r²SCAN+rVV10 gives amorphous Al74Zr26 oxynitride with 41% N (remark: a learned potential made the glass) a density of 3.898 g/cm³, a Young's modulus of 170.180 GPa, a mean coordination of the cations of 4.710, a mean bond length of 1.942 Å and a formation energy of -2.483 eV/atom.

PBEsol gives TaAg2In (P4mm) a volume of 18 Å³/atom.